DFT results

r²SCAN predicts that amorphous W50Nb32Ni18 (remark: a learned potential made the glass; some cells are partly ordered; this method failed its lab check) has a total thermal conductivity at 600 K of 12.1 W/m-K.
r²SCAN predicts that ZrTaNi glass (atomic ratio Zr:Ta:Ni = 59:34:7) (remark: a learned potential made the glass; this method failed its lab check) has a total thermal conductivity at 100 K of 2.15 W/m-K, a total thermal conductivity at 150 K of 3.07 W/m-K, a total thermal conductivity at 200 K of 3.96 W/m-K, a total thermal conductivity at 250 K of 4.85 W/m-K, a total thermal conductivity at 400 K of 7.51 W/m-K and a total thermal conductivity at 500 K of 9.30 W/m-K.
r²SCAN predicts that amorphous CuN (atomic ratio Cu:N = 68:32) (remark: a learned potential made the glass; this method failed its lab check) has a total thermal conductivity at 600 K of 3.98 W/m-K.
r²SCAN predicts that amorphous Cu56Ca32B12 (remark: a learned potential made the glass; this method failed its lab check) has a total thermal conductivity at 100 K of 1.93 W/m-K, a total thermal conductivity at 150 K of 2.75 W/m-K, a total thermal conductivity at 200 K of 3.55 W/m-K, a total thermal conductivity at 250 K of 4.35 W/m-K, a total thermal conductivity at 400 K of 6.75 W/m-K and a total thermal conductivity at 500 K of 8.34 W/m-K.
r²SCAN predicts that WNi glass (atomic ratio W:Ni = 64:36) (remark: a learned potential made the glass; some cells are partly ordered; this method failed its lab check) has a total thermal conductivity at 600 K of 11.3 W/m-K.